With HSE06 hybrid DFT, we obtain for RbZnP (No. 194) a unit cell volume of 159.6 Å³ and a number of formula units Z of 2.

With MACE-MPA-0 (machine-learned potential), we obtain for Co₂Ni₂GeTi (No. 99) (remark: doubtful: it relaxed to a cell whose proportions differ from the given one's by over 8%) a unit-cell volume of 75.50 Å³, a number of formula units Z of 1 and a volume per atom of 12.58 Å³.

Calculations on CaPd₃O₄ (No. 65) with r²SCANh yield a cell volume V of 193.8 Å³ and a number of atoms in the cell of 16.

Calculations on Nb₃TiC₂Ge₂ (No. 156) with optB88-vdW yield a conventional cell volume of 115.1 Å³ and a number of atoms in the cell of 8.